compound; space group; case; functional; result
Y5HfN6; C2/m; -; r²SCAN; "CIE 1976 lightness 48; color coordinate a* -8; b* -15; chroma (C*_ab) 17"
Ta7Pt; I4/mmm; under uniaxial strain of -0.5% in the [100] direction; WC; calculated energy band gap 0.0 eV
GaSnSe2; I4/mcm; -; r2SCAN+rVV10; "E_F-referenced center of mass of the occupied Sn 5p partial DOS -4.06 eV; Se 4p PDOS per atom integrated over occupied states 4.4; E_F-referenced center of mass of the occupied Se 4p partial DOS -4.66 eV"
MgBeSn2As4; I-4; (1 0 0)-oriented surface, 11.6 Å thin film; HISS; calculated E_g^dir 1.425 eV